Compound	Functional	Remark	Result
monolayer ZrSe3 on Ti3C2Cl2	r²SCAN+rVV10	-	rigid work of separation 0.276 J m-2; vertical distance between the monolayer and the surface 3.36 Å; work function Φ of the contact 4.56 eV; change in E_vac after adding the 2D layer 0.342 eV
NiTe2/ML Sb2Te3 contact	r²SCAN+rVV10	-	rigid work of separation 0.316 J m-2; vertical distance between the monolayer and the surface 3.37 Å; work function Φ of the contact 4.65 eV; change in E_vac after adding the 2D layer -0.139 eV
W(100)/ML PtTe2 contact	r²SCAN+rVV10	the sheet didn't stay whole	rigid work of separation 3.12 J m-2; vertical distance between the monolayer and the surface 2.16 Å; work function Φ of the contact 4.20 eV; change in E_vac after adding the 2D layer 0.497 eV
monolayer TiS3 on HfN(100)	r²SCAN+rVV10	the sheet didn't stay whole	rigid work of separation 4.287 J m-2; vertical distance between the monolayer and the surface 2.519 Å; work function Φ of the contact 2.235 eV; change in E_vac after adding the 2D layer 2.702 eV
ZrTe2/ML HfSe2 contact	r²SCAN+rVV10	-	rigid work of separation 0.239 J m-2; vertical distance between the monolayer and the surface 3.521 Å; work function Φ of the contact 5.032 eV; change in E_vac after adding the 2D layer 0.049 eV
W(110)/ML SnS2 contact	r²SCAN+rVV10	the sheet didn't stay whole	rigid work of separation 7.588 J m-2; vertical distance between the monolayer and the surface 1.777 Å; work function Φ of the contact 4.913 eV; change in E_vac after adding the 2D layer 0.960 eV
Rh(110)/ML MoSe2 contact	r²SCAN+rVV10	-	rigid work of separation 1.514 J m-2; vertical distance between the monolayer and the surface 2.251 Å; work function Φ of the contact 4.544 eV
Au(111)/ML α-In2Se3 (octahedral In down) contact	r²SCAN+rVV10	-	rigid work of separation 0.713 J m-2; vertical distance between the monolayer and the surface 2.59 Å; work function Φ of the contact 5.18 eV; change in E_vac after adding the 2D layer -1.29 eV
Pt(110)/ML ZrS2 contact	r²SCAN+rVV10	the sheet didn't stay whole	rigid work of separation 1.92 J m-2; vertical distance between the monolayer and the surface 1.98 Å; work function Φ of the contact 5.40 eV; change in E_vac after adding the 2D layer -0.0113 eV
WSi2(110)/ML MoSSe (Se side down) contact	r²SCAN+rVV10	-	rigid work of separation 0.761 J m-2; vertical distance between the monolayer and the surface 2.857 Å; work function Φ of the contact 4.329 eV; change in E_vac after adding the 2D layer 0.723 eV
monolayer ZrS3 on Ni(111)	r²SCAN+rVV10	the sheet didn't stay whole	rigid work of separation 2.37 J m-2; vertical distance between the monolayer and the surface 1.86 Å; work function Φ of the contact 5.03 eV; change in E_vac after adding the 2D layer -0.138 eV
Rh(100)/ML PdSe2 contact	r²SCAN+rVV10	the sheet didn't stay whole	rigid work of separation 2.33 J m-2; vertical distance between the monolayer and the surface 2.02 Å; work function Φ of the contact 5.19 eV; change in E_vac after adding the 2D layer -0.0566 eV
TaN(110)/ML PtSe2 contact	r²SCAN+rVV10	the sheet didn't stay whole	rigid work of separation 2.985 J m-2; vertical distance between the monolayer and the surface 2.291 Å; work function Φ of the contact 4.330 eV; change in E_vac after adding the 2D layer 0.678 eV
Pt(110)/ML α-In2Se3 (tetrahedral In down) contact	r²SCAN+rVV10	the sheet didn't stay whole	rigid work of separation 1.90 J m-2; vertical distance between the monolayer and the surface 2.12 Å; work function Φ of the contact 5.31 eV
IrTe2/ML GeS contact	r²SCAN+rVV10	-	rigid work of separation 0.354 J m-2; vertical distance between the monolayer and the surface 3.19 Å; work function Φ of the contact 5.09 eV; change in E_vac after adding the 2D layer -0.206 eV
HfSiS/ML GeS contact	r²SCAN+rVV10	-	rigid work of separation 0.323 J m-2; vertical distance between the monolayer and the surface 3.09 Å; work function Φ of the contact 4.69 eV; change in E_vac after adding the 2D layer -0.140 eV